Calculated properties

When Ca3Si4Sr5 (Pm, #6) is calculated with HSE06 + SOC, the ni at 600 K is 1.6e+16 cm⁻³ and the ni at 900 K is 5.5e+17 cm⁻³.
We ran r2SCAN+rVV10 on BaAg2SiTe2S2 (C2) and found that its hull distance is 88 meV/atom, its E_coh per atom is 3.87 eV per atom, its density is 5.35 g cm⁻³ and its formation enthalpy with spin-orbit coupling is -0.801 eV per atom.